Calculated properties

At the r2SCAN level, sodium tetrasilicate in P1, #1 shows a volume of the unit cell of 211.2 Å³ and a number of formula units Z of 1.
At the r2SCAN+D3(BJ) level, Ag2HfBr5Cl in Cm, #8 shows a volume of the unit cell of 512.1 Å³ and a number of atoms in the cell of 18.
At the r2SCAN level, Zr4Os7Ge6 in Im-3m, #229 shows a volume of the unit cell (34 atoms) of 544.3 Å³.
According to r2SCAN, Ba2LaNbO6 in I4/m, #87 has a volume of the unit cell (Z = 2) of 323.6 Å³.
At the r2SCAN level, (NH4)3NaSn4F12 in P1, #1 shows a volume of the unit cell of 409.6 Å³ and a number of formula units Z of 1.
According to PBE+U, Eu3Ni6Ga2 in Im-3m, #229 has a volume of the unit cell (44 atoms) of 752.0 Å³ and a volume per atom of 17.09 Å³.
According to PBEsol, rock-salt vanadium(IV) carbide has a volume of the unit cell (8 atoms) of 69.78 Å³ and a volume per atom of 8.723 Å³.
At the PBE level, wurtzite beryllium selenide in P63mc, #186 shows a volume of the unit cell (Z = 2) of 69.63 Å³ and a volume per atom of 17.41 Å³.
At the LAK level, AlIn3N4 in P-43m shows a volume of the unit cell of 116.4 Å³ and a number of formula units Z of 1.
According to LDA, SnGe3O8 in Immm, #71 has a volume of the unit cell of 233.7 Å³, a number of formula units Z of 2 and a volume per atom of 9.739 Å³.
At the PET-OMat-S+D3(BJ) (machine-learned potential) level, Mg2HgZn2S5 in I-4m2, #119 shows a volume of the unit cell of 435.1 Å³, a number of formula units Z of 2 and a volume per atom of 21.76 Å³.
According to r2SCAN+D4, wurtzite ZnSe in P63mc has a volume of the unit cell of 89.99 Å³ and a number of atoms in the cell of 4.
According to r2SCAN, MgGeIn2Sb2O8 in Cm, #8 has a volume of the unit cell (28 atoms) of 435.7 Å³.
At the PBEsol level, Li2InSbSe4 in I-4m2, #119 shows a volume of the unit cell of 347.1 Å³ and a number of atoms in the cell of 16.
At the r2SCAN level, Hf2NiGe2PS in P-3m1, #164 shows a volume of the unit cell (14 atoms) of 263.5 Å³.
At the r2SCAN+rVV10 level, AgScTe2 in P-3m1 shows a volume of the unit cell (4 atoms) of 104.5 Å³.
At the r2SCAN+U level, manganese tungsten oxide in C2, #5 shows a volume of the unit cell of 326.9 Å³, a number of formula units Z of 4 and a volume per atom of 13.62 Å³.
At the r2SCAN level, Cs2AlH5 in I4mm, #107 shows a volume of the unit cell of 2607 Å³ and a number of atoms in the cell of 128.
At the PBEsol level, Hg4SSeTe2 in Ama2, #40 shows a volume of the unit cell of 984.1 Å³, a number of formula units Z of 4 and a volume per atom of 30.75 Å³.
At the PET-OMAD-S (machine-learned potential) level, Sr2Al2Se5 in Ima2 shows a volume of the unit cell (36 atoms) of 931.0 Å³ and a volume per atom of 25.86 Å³.
At the PET-OMat-S (machine-learned potential) level, TiNbPtAl5 in Pmm2, #25 shows a volume of the unit cell (8 atoms) of 127.0 Å³ and a volume per atom of 15.88 Å³.
According to PET-OMAD-S (machine-learned potential), Ga4P3As in Cm has a volume of the unit cell of 331.4 Å³, a number of atoms in the cell of 16 and a volume per atom of 20.71 Å³.
At the r2SCAN level, TiAl2 in Immm, #71 shows a volume of the unit cell of 96.66 Å³, a number of formula units Z of 2 and a volume per atom of 16.11 Å³.
At the PET-OMat-S (machine-learned potential) level, EuGe2-type strontium digermanide shows a volume of the unit cell (Z = 1) of 77.99 Å³ and a volume per atom of 26.00 Å³.